Simulation summary

r2SCAN run on YPdGa₂ (space group Cmcm) finished: heat capacity at constant volume (50 K) = 34.8 J/(mol K), heat capacity at constant volume (100 K) = 71.2 J/(mol K), heat capacity at constant volume (200 K) = 91.2 J/(mol K), heat capacity at constant volume (298 K) = 95.6 J/(mol K), heat capacity at constant volume (600 K) = 98.8 J/(mol K), heat capacity at constant volume (1000 K) = 99.6 J/(mol K)
r²SCAN+rVV10 run on Cs₂TeBr (space group Cmcm) finished: hull distance = 128 meV/atom, cohesive energy (E_coh) = 2.84 eV per atom, D(E_F) = 0.09 per eV per atom, bare linear specific-heat coefficient γ_b = 0.80 mJ/(mol K²), calculated density = 3.87 g/cc, spin-orbit-corrected formation energy per atom = -1.451 eV per atom
PBEsol+DMFT run on Sr₃Ta₂TiO₉ (space group P-3m1), -1.6% strain applied along the [11-20] axis finished: linear specific heat coefficient γ = 12.06 mJ/(mol K²)
r2SCAN run on CoRhAs (space group Pnma) finished: hull distance = 115 meV/atom, cohesive energy (E_coh) = 4.60 eV per atom, D(E_F) = 0.52 per eV per atom, bare linear specific-heat coefficient γ_b = 3.66 mJ/(mol K²), calculated density = 10.13 g/cc
r²SCAN+U run on Sr₂TiMoO₆ (space group Pmmm) finished: hull distance = 11 meV/atom, D(E_F) = 0.07 per eV per atom, bare linear specific-heat coefficient γ_b = 1.5 mJ/(mol K²), calculated density = 5.55 g/cc
r2SCAN run on Pt₄S₃O (space group I-42m) finished: directionally averaged linear coefficient of thermal expansion (CTE) at 300 K = 4.409 ppm/K, Grüneisen parameter at 300 K = 0.913, C_p at 300 K = 170.08 J/(mol K), standard entropy at 298.15 K = 215.84 J/(mol K)
r2SCAN run on Mg3ZnIn12 (space group P4/mmm) finished: cohesive energy (E_coh) = 2.24 eV per atom, D(E_F) = 0.35 per eV per atom, bare linear specific-heat coefficient γ_b = 13.3 mJ/(mol K²), calculated density = 6.54 g/cc
PBEsol+DMFT run on LaYNiCu (space group Amm2) finished: linear specific heat coefficient γ = 7.588 mJ/(mol K²)
r²SCAN+rVV10 run on InHF (space group C2/m) finished: hull distance = 79 meV/atom, cohesive energy (E_coh) = 3.14 eV per atom, D(E_F) = 0.06 per eV per atom, bare linear specific-heat coefficient γ_b = 0.45 mJ/(mol K²), calculated density = 4.82 g/cc
r2SCAN run on U2Mo3Si4 (space group P21/c) finished: hull distance = 0.0 meV/atom, cohesive energy (E_coh) = 5.65 eV per atom, D(E_F) = 0.64 per eV per atom, bare linear specific-heat coefficient γ_b = 13.50 mJ/(mol K²), calculated density = 9.58 g/cc, spin-orbit-corrected formation energy per atom = -0.506 eV per atom
r2SCAN run on ordered Hf₁.₅Ti₀.₅BiP (space group P3m1) finished: hull distance = 16 meV/atom, cohesive energy (E_coh) = 5.28 eV per atom, D(E_F) = 0.26 per eV per atom, bare linear specific-heat coefficient γ_b = 2.44 mJ/(mol K²), calculated density = 10.69 g/cc, spin-orbit-corrected formation energy per atom = -0.886 eV per atom
r2SCAN run on MoCo2Ge3 (space group Pmc21) finished: hull distance = 89 meV/atom, cohesive energy (E_coh) = 4.48 eV per atom, D(E_F) = 0.40 per eV per atom, bare linear specific-heat coefficient γ_b = 5.70 mJ/(mol K²), calculated density = 8.42 g/cc